rVV10 run on monoclinic mercuric sulfide (C2) finished: cell volume V (12 atoms) = 300.8 Å³
OFR2 run on orthorhombic AuPtSi4Sr2Zn2 (C222) finished: volume of the unit cell (Z = 2) = 369.9 Å³, volume per atom = 18.49 Å³
EAM (force field) run on monoclinic Fe2NiPt3 (C2/m) finished: volume of the conventional unit cell = 153.1 Å³, number of atoms in the cell = 12
r2SCAN+rVV10 run on orthorhombic Li2MgSe4Si (Pmn2_1) finished: conventional cell volume = 372.3 Å³, number of atoms in the cell = 16, volume per atom = 23.27 Å³
LDA run on monoclinic S2SeTe3Zn6 (Cm) finished: volume of the unit cell (24 atoms) = 555.6 Å³
r2SCAN run on hexagonal Ga2Y (P6/mmm) finished: volume of the unit cell = 62.46 Å³, number of atoms in the cell = 3
PET-OMAD-S (machine-learned potential) run on tetragonal CaGa4Pt3 (P4/mmm) finished: volume of the conventional unit cell = 146.0 Å³, number of formula units Z = 1, volume per atom = 18.24 Å³
r2SCAN+rVV10 run on monoclinic As4Ca3Sr2 (P2_1/c) finished: conventional cell volume = 477.0 Å³, number of formula units Z = 2
MACE-MPA-0 (machine-learned potential) run on FeCo4Zn2Sn (P4/mmm) finished: conventional cell volume = 101.3 Å³, number of atoms in the cell = 8
HSEsol run on AgCu2SbTe4 (I-42m) finished: unit-cell volume (16 atoms) = 457.6 Å³
PET-MAD-S 1.6 (machine-learned potential) run on RbK2WS4 (I-42m) finished: volume of the conventional unit cell (Z = 2) = 483.0 Å³, volume per atom = 30.19 Å³
PBE run on rhodochrosite (MnCO3) (R-3c) (remark: not the ground state) finished: cell volume (hexagonal axes) = 315.8 Å³, number of atoms in the cell = 30